DFT results

formula; functional; remark; result
orthorhombic Y4C5 (110)/hexagonal CdSe (11-20) stack; r²SCAN+rVV10 with HSE06 band edges; this method failed a lab check: a barrier's change between two metals on one substrate; "electron barrier height -0.27 eV; hole barrier height 1.73 eV"
ML GaS supported on Pd (111); r²SCAN+rVV10 with HSE06 band edges; this method failed a lab check: a barrier's change between two contacts, against spectra; "electron barrier height 1.15 eV; hole barrier height 2.13 eV"
a-Y0.7B0.3O1.09N0.27 deposited on 4H-SiC; r²SCAN with hybrid band edges; "a learned potential made the glass; this method failed a lab check: barrier for electrons"; conduction-edge offset (Y0.7B0.3O1.09N0.27 minus 4H-SiC) 0.305 eV
hexagonal Hf (0001)/tetragonal CdSiAs2 (110) stack; r²SCAN+rVV10 with HSE06 band edges; this method failed a lab check: a barrier's change between two metals on one substrate; "electron barrier height 0.505 eV; hole barrier height 0.948 eV"
amorphous Ba0.7Sc0.3O1.15 on 4H-SiC; r²SCAN with hybrid band edges; "a learned potential made the glass; this method failed a lab check: barrier for electrons"; conduction-edge offset (Ba0.7Sc0.3O1.15 minus 4H-SiC) -0.02 eV
Er3Si5 contact on Si (100), with Bi segregation; r²SCAN with HSE06 band edges; "this method failed its lab check; 4f levels left out"; "electron barrier height 0.40 eV; hole barrier height 0.72 eV"
Pt on O-terminated diamond(001); r²SCAN with HSE06 band edges; this method failed its lab check; "electron barrier height 2.02 eV; hole barrier height 3.28 eV"
cubic Ca (100)/tetragonal Ca3BN3 (110) stack; r²SCAN+rVV10 with HSE06 band edges; this method failed a lab check: a barrier's change between two metals on one substrate; "electron barrier height -0.166 eV; hole barrier height 1.46 eV"
tetragonal Sn (100)/cubic BaZrO3 (110) stack; r²SCAN+rVV10 with HSE06 band edges; this method failed a lab check: a barrier's change between two metals on one substrate; "electron barrier height 0.846 eV; hole barrier height 3.83 eV"
Cu (001) in contact with BaF2 (111); r²SCAN+rVV10 with HSE06 band edges; -; electron barrier height 3.22 eV
bcc Ta (110)/cubic AlAs (110) stack; r²SCAN+rVV10 with HSE06 band edges; this method failed a lab check: a barrier's change between two metals on one substrate; "electron barrier height 0.73 eV; hole barrier height 1.25 eV"
a-Hf0.8Al0.2O1.9 deposited on ML MoTe2; r²SCAN with hybrid band edges; "a learned potential made the glass; this method failed its lab check"; "conduction-edge offset (Hf0.8Al0.2O1.9 minus MoTe2) 1.802 eV; valence-edge offset (barrier for holes from MoTe2 into Hf0.8Al0.2O1.9) 3.215 eV"
cubic CoSi (110)/rhombohedral LiTaO3 (11-20) stack; r²SCAN+rVV10 with HSE06 band edges; this method failed a lab check: a barrier's change between two metals on one substrate; "electron barrier height 0.84 eV; hole barrier height 4.41 eV"
amorphous Be2Tm2O5 on GaN; r²SCAN with hybrid band edges; "a learned potential made the glass; this method failed a lab check: barrier for electrons; 4f levels left out"; conduction-edge offset (Be2Tm2O5 minus GaN) 2.053 eV
NbO on 3C-SiC(110); r²SCAN with HSE06 band edges; this method failed its lab check; "electron barrier height 0.66 eV; hole barrier height 1.56 eV"
TaB on AlN(000-1); r²SCAN with HSE06 band edges; this method failed its lab check; "electron barrier height 1.88 eV; hole barrier height 3.73 eV"